First-principles data

Ti3C2 [Fddd] by r2SCAN -> cell volume V 970.4 Å³, number of formula units Z 16
BiHgNa [Pnma] by r²SCAN+rVV10 -> cell volume V 343.3 Å³, number of atoms in the cell 12, volume per atom 28.61 Å³